Formula; Symmetry; Functional; Zero-frequency birefringence at the independent-particle level; Index of refraction n(λ → ∞) at the independent-particle level
In2TeSe4; I4/m; r2SCAN with independent particles and HSE06's gap, at long wavelengths; 0.570; 3.05